DFT results

CaLaGdCu$_6$ in P$\bar{6}$m2, no. 187 | r²SCAN | unit-cell volume (9 atoms) 175.5 Å³ | volume per atom 19.50 Å³
Ba2MnCo3Sb4 in C222 | GGA-PBEsol | volume of the unit cell (20 atoms) 449.3 Å³
Y$_2$ScN$_3$ in Immm, no. 71 | PET-OMat-S+D3(BJ) (machine-learned potential) | unit cell volume (12 atoms) 160.3 Å³ | volume per atom 13.36 Å³
Zn2SSe in P-4m2 | optB88-vdW | unit cell volume 86.17 Å³ | number of atoms in the cell 4
NbW$_2$B$_4$ in Immm, no. 71 | r²SCAN | unit-cell volume 137.8 Å³ | number of atoms in the cell 14 | volume per atom 9.840 Å³
Y$_8$Ru$_2$CoNi in P422, no. 89 | HSE03 | conventional cell volume (Z = 1) 289.0 Å³
YMg$_2$Pt in Cmcm, no. 63 | r²SCAN+rVV10 | unit cell volume (Z = 4) 344.6 Å³
RbAuC2 in P4/mmm | CAM-B3LYP | unit cell volume (4 atoms) 109.1 Å³